Q: What does DFT (r2SCAN) give for rhombohedral LiAsTeO6 in R3?
A: The unit cell volume (hexagonal axes, 27 atoms) is 314.3 Å³.

Task: estimate the r2SCAN+D3(BJ) result for B2NP in P3m1.
Answer: unit cell volume 132.2 Å³ and number of atoms in the cell 12

Q: What does DFT (PBE) give for lonsdaleite-type Sn?
A: The unit-cell volume (4 atoms) is 149.1 Å³.

Task: estimate the r2SCAN+D3(BJ) result for AuAsO4 in I-4.
Answer: volume of the unit cell 159.8 Å³ and number of atoms in the cell 12

Q: What does MACE-MPA-0 (machine-learned potential) give for cubic InAg in Pm-3m?
A: The volume of the unit cell (Z = 1) is 42.52 Å³ and the volume per atom is 21.26 Å³.

Q: What does HSE06+D3 give for orthorhombic Ge5Se4S in Pnma?
A: The unit cell volume is 918.4 Å³ and the number of formula units Z is 4.

Q: What does vdW-DF2 give for monoclinic In2BNP2 in Cm?
A: The cell volume V is 224.9 Å³, the number of formula units Z is 2 and the volume per atom is 18.74 Å³.

Q: What does r2SCAN+rVV10 give for GeSb4STe6 in P-3m1?
A: The volume of the conventional unit cell (Z = 1) is 365.6 Å³.

Q: What does LAK give for orthorhombic HgTlCl3 in Pnma?
A: The conventional cell volume (20 atoms) is 589.4 Å³ and the volume per atom is 29.47 Å³.

Q: What does PET-MAD-S 1.6 (machine-learned potential) give for trigonal Pb2CaP2 in P-3m1?
A: The unit-cell volume is 139.2 Å³ and the number of atoms in the cell is 5.

Task: estimate the r2SCAN+D3(BJ) result for rock-salt LaS.
Answer: unit cell volume (Z = 4) 201.2 Å³ and volume per atom 25.15 Å³

Q: What does PET-OMAD-S (machine-learned potential) give for TiNiGe in Pnma?
A: The volume of the unit cell (12 atoms) is 161.8 Å³ and the volume per atom is 13.49 Å³.

Task: estimate the DFT (r2SCAN) result for orthorhombic BeLi2O2 in Pna2_1.
Answer: volume of the unit cell (20 atoms) 148.6 Å³

Q: What does DFT (PBE) give for HfTiS4 in I-4m2?
A: The conventional cell volume is 266.6 Å³ and the number of formula units Z is 2.

Q: What does hybrid DFT (HSE06) give for rhombohedral InB4NP4 in R3m?
A: The volume of the unit cell (hexagonal axes, Z = 3) is 377.1 Å³ and the volume per atom is 12.57 Å³.

Q: What does DFT (PBEsol) give for tetragonal Pd5CuTi2 in I4/mmm?
A: The unit cell volume (Z = 2) is 227.1 Å³.